Calculated properties

## orthorhombic As₂HgSr₂ (space group Cmc2₁)
r2SCAN results
conventional cell volume (Z = 4): 578.2 Å³

## MgSiF6 (space group Fm-3m)
LDA results
conventional cell volume (32 atoms): 382.9 Å³

## Mo (space group Im-3m)
PET-MAD-S 1.6 (machine-learned potential) results
conventional cell volume: 31.64 Å³
number of atoms in the cell: 2

## Sr2PbO3 (space group Imm2)
r2SCAN+rVV10 results
conventional cell volume: 206.6 Å³
number of atoms in the cell: 12

## rhombohedral InSSe₂Y (space group R3m)
PET-OMat-S+D3(BJ) (machine-learned potential) results
conventional cell volume (hexagonal axes): 382.5 Å³
number of atoms in the cell: 15

## zinc-blende MgO
r2SCAN results
conventional cell volume (Z = 4): 94.70 Å³
volume per atom: 11.84 Å³

## monoclinic FNbO₂ (space group Cc)
r2SCAN results
conventional cell volume (Z = 4): 237.0 Å³

## monoclinic ordered Ti₂In₀.₅Al₀.₅ (space group C2/m)
r2SCAN results
conventional cell volume: 210.8 Å³
number of atoms in the cell: 12

## orthorhombic PbSSnTe (space group Pmm2)
PBE results
conventional cell volume (Z = 1): 127.7 Å³

## CaBeGe (space group P4/nmm)
r2SCAN results
conventional cell volume: 111.7 Å³
number of atoms in the cell: 6

## ThCr2Si2-type Co₂Si₂Sr
SevenNet-0 (machine-learned potential) results
conventional cell volume: 166.7 Å³
number of atoms in the cell: 10
volume per atom: 16.67 Å³

## hexagonal BiSc₂Se (space group P6̄m2)
r2SCAN results
conventional cell volume: 96.72 Å³
number of atoms in the cell: 4
volume per atom: 24.18 Å³

## Ga4Te5Se (space group P1)
PET-OMat-S (machine-learned potential) results
conventional cell volume: 322.2 Å³
number of formula units Z: 1

## CaCo2O4 (space group Fd-3m)
PBEsol results
conventional cell volume: 589.7 Å³
number of formula units Z: 8
volume per atom: 10.53 Å³

## triclinic CuF₈Na₄Pd (space group P1̄)
r2SCAN results
conventional cell volume (14 atoms): 175.4 Å³

## Si (space group Ia-3)
GFN1-xTB (tight binding) results
conventional cell volume (16 atoms): 322.7 Å³
volume per atom: 20.17 Å³

## tetragonal GePtZr₄ (space group I422)
LDA results
conventional cell volume: 228.9 Å³
number of formula units Z: 2
volume per atom: 19.08 Å³

## tetragonal Br₅CrCs₂O (space group I4mm)
PBEsol results
conventional cell volume (18 atoms): 572.9 Å³

## orthorhombic AsIn₄P₂Sb (space group Pmm2)
SevenNet-l3i5 (machine-learned potential) results
conventional cell volume: 237.0 Å³
number of formula units Z: 1

## hexagonal RbTe₂Tl (space group P6₃/mmc)
WC results
conventional cell volume (Z = 2): 294.0 Å³
volume per atom: 36.75 Å³

## monoclinic Bi₄O₈PbSr (space group Cm)
rev-vdW-DF2 results
conventional cell volume: 506.8 Å³
number of atoms in the cell: 28

## orthorhombic CaO₃Sn (space group Cmcm)
r2SCAN results
conventional cell volume: 243.6 Å³
number of formula units Z: 4

## monoclinic CdHgMg₂Te₅Zn (space group Cm)
LDA results
conventional cell volume: 641.7 Å³
number of formula units Z: 2

## hexagonal Al₆CuLi₃Ni₂Y₆ (space group P6̄)
PET-OMat-S (machine-learned potential) results
conventional cell volume (18 atoms): 357.0 Å³

## galena (PbS) (space group Fm3̄m)
PBE results
conventional cell volume: 216.1 Å³
number of formula units Z: 4

## monoclinic AsHf₂Ni (space group P2₁/m)
MACE-MPA-0 (machine-learned potential) results
conventional cell volume: 137.1 Å³
number of atoms in the cell: 8
volume per atom: 17.14 Å³

## monoclinic O₄Os (space group C2/c)
MACE-MPA-0 (a learned potential that was trained on PBE), at its own relaxed structure and not DFT's results
conventional cell volume (Z = 4): 428.6 Å³
volume per atom: 21.43 Å³

## cubic CrH₆LiNa₂ (space group Fm3̄m)
r2SCAN results
conventional cell volume: 390.8 Å³
number of atoms in the cell: 40
volume per atom: 9.770 Å³

## ScIr3Al2 (space group P-3m1)
r2SCAN results
conventional cell volume: 86.40 Å³
number of formula units Z: 1

## tetragonal HfO₆Pb₂Sn (space group P4/mmm)
PBE results
conventional cell volume (10 atoms): 142.2 Å³
volume per atom: 14.22 Å³

## orthorhombic BaGa₂Se₄ (space group Cccm)
r2SCAN results
conventional cell volume: 823.8 Å³
number of formula units Z: 4

## SrIn2P2 (space group P63/mmc)
r2SCAN results
conventional cell volume (Z = 2): 264.0 Å³
volume per atom: 26.40 Å³